formula & space group & theory & result \\
\hline
monoclinic Cu2NiPt2 & C2/m & r²SCAN & Bader partial charge averaged over Ni sites 0.36 e; Bader partial charge averaged over Pt sites -0.48 e; Bader partial charge averaged over Cu sites 0.30 e \\
monoclinic N6Zn & C2 & PET-OMat-S (machine-learned potential) & lowest Γ-point phonon frequency excluding acoustic modes (imaginary reported as negative) 60.39 cm^-1 \\